Simulation summary

Formula & Space group & Functional & Remark & Result \\
\hline
orthorhombic PdPtZn & Cmmm, #65 & DFT-r2SCAN & - & ε″ (interband, 0.5 eV) 41; ε″ (interband, 0.75 eV) 23; ε″ (interband, 1 eV) 21; ε″ (interband, 1.25 eV) 20; ε″ (interband, 1.5 eV) 18; ε″ (interband, 2 eV) 15 \\
cubic Pd2ZrIn & Fm-3m, #225 & PET-MAD (a learned potential that was trained on r2SCAN), at its own relaxed structure and not DFT's & - & V/N 17.8 Å³/atom \\
orthorhombic PbSi7C2Ge6 & Imm2, #44 & MACE-MPA-0 (machine-learned potential) & - & bulk modulus K 74 GPa \\
epitaxial SrZr0.75Ti0.25O3 on Ge(001), with 0 added O atoms & - & r2SCAN with HSE06 band edges & this method failed its lab check & hole injection barrier 2.99 eV; internal photoemission barrier 1.30 eV \\